DFT results

KBaTa2S6 (P-3m1) was studied in PBEsol, where its density equals 5.26 g/cm³ and its states at Fermi level equals 0.09 per eV per atom.
MgHgS2 (P-4m2) (biaxial ε∥ = +2%, (001) plane) was studied in LDA, where its volume equals 23.2 Å³/atom.